r2SCAN+SOC predicts that MnTaS4 [P2/m] has an upper limit of the energy product of 28 kJ/m³ and a spin magnetization of 0.37 T.